Computed values

r2SCAN+SOC predicts that free carriers (electrons) in layered perovskite K2La2Ti3O10 has a highest power factor over relaxation time (with a coefficient of at least 100 microvolt per K, 600 K) of 7.6 ×10¹⁰ W/(m K² s) and a highest power factor over relaxation time (with a coefficient of at least 100 microvolt per K, 900 K) of 12 ×10¹⁰ W/(m K² s).

HSE06+SOC gives hole-type charge carriers in rhombohedral K2Zr(IO3)6 (R-3) a highest power factor over relaxation time (300 K) of 6.7 ×10¹⁰ W/(m K² s), a highest power factor over relaxation time (600 K) of 9.4 ×10¹⁰ W/(m K² s) and a highest power factor over relaxation time (900 K) of 10 ×10¹⁰ W/(m K² s).

HSE06+SOC predicts that free carriers (electrons) in monoclinic LiGaAs2O7 (C2) has a highest power factor over relaxation time (300 K) of 2.6 ×10¹⁰ W/(m K² s), a highest power factor over relaxation time (600 K) of 7.2 ×10¹⁰ W/(m K² s) and a highest power factor over relaxation time (900 K) of 13 ×10¹⁰ W/(m K² s).

r2SCAN+SOC predicts that free carriers (electrons) in tetragonal AgAlSnSe4 (I-4) has a highest power factor over relaxation time (with a coefficient of at least 100 microvolt per K, 300 K) of 1.9 ×10¹⁰ W/(m K² s) and a highest power factor over relaxation time (with a coefficient of at least 100 microvolt per K, 600 K) of 7.9 ×10¹⁰ W/(m K² s).

r2SCAN+SOC gives free carriers (electrons) in orthorhombic Ba2ZnZrS5 (Cmc21) a highest power factor over relaxation time (300 K) of 7.1 ×10¹⁰ W/(m K² s), a highest power factor over relaxation time (600 K) of 15 ×10¹⁰ W/(m K² s) and a highest power factor over relaxation time (900 K) of 21 ×10¹⁰ W/(m K² s).

HSE06+SOC gives holes in BiCuW2O8 (P-1) a highest power factor over relaxation time (300 K) of 9.4 ×10¹⁰ W/(m K² s), a highest power factor over relaxation time (600 K) of 13 ×10¹⁰ W/(m K² s) and a highest power factor over relaxation time (900 K) of 12 ×10¹⁰ W/(m K² s).

HSE06+SOC gives electrons in Ba7Pd(BO3)6 (R-3) (remark: The electrons are so heavy that they may hop rather than move in bands, which the calculation assumes) a highest power factor over relaxation time (300 K) of 0.41 ×10¹⁰ W/(m K² s), a highest power factor over relaxation time (600 K) of 0.23 ×10¹⁰ W/(m K² s) and a highest power factor over relaxation time (900 K) of 0.16 ×10¹⁰ W/(m K² s).

r2SCAN+SOC predicts that hole-type charge carriers in orthorhombic-I zirconium dioxide (Pbca) has a highest power factor over relaxation time (300 K) of 13 ×10¹⁰ W/(m K² s), a highest power factor over relaxation time (600 K) of 24 ×10¹⁰ W/(m K² s) and a highest power factor over relaxation time (900 K) of 32 ×10¹⁰ W/(m K² s).

r2SCAN+SOC gives free carriers (electrons) in tetragonal TmAgTe2 (P-421m) (remark: The undoped crystal's own electrons and holes change the coefficient by 10 μV/K or more up to 10¹⁸ per cm³ at 900 K, and the second set's often at heavier doping and lower temperature too. Those values hang on the gap, and on giving electrons and holes the same relaxation time. r2SCAN usually makes a gap too narrow. In the DFT code and without spin-orbit coupling, HSE06 gives these bands a gap of 1.40 eV) a highest power factor over relaxation time (300 K) of 8.6 ×10¹⁰ W/(m K² s), a highest power factor over relaxation time (600 K) of 34 ×10¹⁰ W/(m K² s) and a highest power factor over relaxation time (900 K) of 65 ×10¹⁰ W/(m K² s).

HSE06+SOC predicts that free carriers (electrons) in monoclinic Ca2MoO5 (C2) (remark: The electrons are so heavy that they may hop rather than move in bands, which the calculation assumes) has a highest power factor over relaxation time (300 K) of 9.8 ×10¹⁰ W/(m K² s), a highest power factor over relaxation time (600 K) of 11 ×10¹⁰ W/(m K² s) and a highest power factor over relaxation time (900 K) of 10 ×10¹⁰ W/(m K² s).

r2SCAN+SOC predicts that hole-type charge carriers in monoclinic TaS4 (C2/c) (remark: The undoped crystal's own electrons and holes change the coefficient by 10 μV/K or more up to 10¹⁸ per cm³ at 600 K and up to 10¹⁹ at 900 K, and the second set's often at heavier doping and lower temperature too. Those values hang on the gap, and on giving electrons and holes the same relaxation time. r2SCAN usually makes a gap too narrow. HSE06 gives these bands a gap of 1.29 eV) has a highest power factor over relaxation time (300 K) of 20 ×10¹⁰ W/(m K² s), a highest power factor over relaxation time (600 K) of 39 ×10¹⁰ W/(m K² s) and a highest power factor over relaxation time (900 K) of 49 ×10¹⁰ W/(m K² s).

HSE06+SOC predicts that hole-type charge carriers in tetragonal BaCa2Ti2H14 (I4/mmm) has a highest power factor over relaxation time (300 K) of 8.8 ×10¹⁰ W/(m K² s), a highest power factor over relaxation time (600 K) of 17 ×10¹⁰ W/(m K² s) and a highest power factor over relaxation time (900 K) of 25 ×10¹⁰ W/(m K² s).

HSE06+SOC gives holes in YMgInS4 (Imma) a highest power factor over relaxation time (300 K) of 13 ×10¹⁰ W/(m K² s), a highest power factor over relaxation time (600 K) of 35 ×10¹⁰ W/(m K² s) and a highest power factor over relaxation time (900 K) of 51 ×10¹⁰ W/(m K² s).

HSE06+SOC predicts that free carriers (electrons) in hexagonal BaSb (P-62m) has a highest power factor over relaxation time (with a coefficient of at least 100 microvolt per K, 300 K) of 10 ×10¹⁰ W/(m K² s) and a highest power factor over relaxation time (with a coefficient of at least 100 microvolt per K, 600 K) of 44 ×10¹⁰ W/(m K² s).

HSE06+SOC gives free carriers (electrons) in trigonal ordered ZnTe0.5Se0.5 (P3m1) a highest power factor over relaxation time (300 K) of 1.5 ×10¹⁰ W/(m K² s), a highest power factor over relaxation time (600 K) of 4.2 ×10¹⁰ W/(m K² s) and a highest power factor over relaxation time (900 K) of 7.5 ×10¹⁰ W/(m K² s).

r2SCAN+SOC gives free carriers (electrons) in triclinic Sr3Ga4O9 (P-1) a highest power factor over relaxation time (300 K) of 2.6 ×10¹⁰ W/(m K² s), a highest power factor over relaxation time (600 K) of 7.1 ×10¹⁰ W/(m K² s) and a highest power factor over relaxation time (900 K) of 13 ×10¹⁰ W/(m K² s).